First-principles data

At the r²SCAN level, CrVS₄ (space group P6̄m2) shows a total magnetic moment of 0.93 μB per formula unit.
According to r²SCAN, VCuSi₂ (space group C2) (remark: the magnetic order is undecided) has a total magnetic moment of 0.27 μB per formula unit.
At the r2SCAN+rVV10 level, LuB₂C₂ (space group P4/mbm) shows a total magnetic moment of 0.00 μB per formula unit.
At the r²SCAN level, CsK₂BO₃ (space group Pmmn) shows a total magnetic moment of 0.00 μB per formula unit.
According to r2SCANh, Si₂P₂Se (space group Imm2) has a total magnetic moment of 0.00 μB per formula unit.
According to r²SCAN, Hg₃TeS₂ (space group Cc) has a total magnetic moment of 0.00 μB per formula unit.
At the r²SCAN level, Ca₇Fe₂O₁₀ (space group R3̄m) shows a total magnetic moment of 0.00 μB per formula unit.
According to SCAN, MoReTe₄ (space group P6̄m2) (remark: another spin order may be lower) has a total magnetic moment of 0.86 μB per formula unit.
According to r2SCAN+rVV10, CaAcTeI3 (space group P21/m) has a total magnetic moment of 0.00 μB per formula unit.
At the WC level, SrCoGaO₆ (space group P3̄1c) (remark: another spin order may be lower) shows a total magnetic moment of 4.00 μB per formula unit.
At the r2SCAN+U level, Nd₈AlCr₇O₂₄ (space group P1̄) (remark: 4f moments left out) shows a total magnetic moment of 3.00 μB per formula unit.
According to r²SCAN, CePt (space group Cmcm) has a total magnetic moment of 1.1 μB per formula unit.
According to r²SCAN, In₆Cr₂PtO₈ (space group R3̄m) (remark: another spin order may be lower) has a total magnetic moment of 6.00 μB per formula unit.
At the vdW-DF3-opt2 level, Bi2HgTe4 (space group R-3m) shows a total magnetic moment of 0.00 μB per formula unit.
According to r2SCAN+U, Sr₂Ni(SeO₃)₃ (space group P1̄) has a total magnetic moment of 0.00 μB per formula unit.
At the r²SCAN level, Er2Ni2Cd (space group P4/mbm) (remark: 4f moments left out) shows a total magnetic moment of 0.00 μB per formula unit.
At the r²SCAN level, Na₅Pu₃O₁₂ (space group P6̄2m) shows a total magnetic moment of 5.0 μB per formula unit.
At the PBE level, CaPt₂CdH (space group P4/mmm) shows a total magnetic moment of 0.00 μB per formula unit.
At the LDA level, neptunium monotelluride (space group Fm3̄m) (remark: other calculations of this phase find no net moment) shows a total magnetic moment of 4.38 μB per formula unit.
At the r2SCAN+U level, PuGeF₆ (space group R3̄m) shows a total magnetic moment of 0.00 μB per formula unit.
According to r2SCAN+U, LuMoO₄ (space group C2/c) has a total magnetic moment of 0.00 μB per formula unit.
At the r²SCAN level, LiSrMgSiN3 (space group C2/m) shows a total magnetic moment of 0.00 μB per formula unit.
According to r²SCAN, CsSrP (space group P4/nmm) has a total magnetic moment of 0.00 μB per formula unit.
At the r²SCAN level, CsBaSrLaMg₄Be₄Al₈N₁₆ (space group I4̄) shows a total magnetic moment of 0.00 μB per formula unit.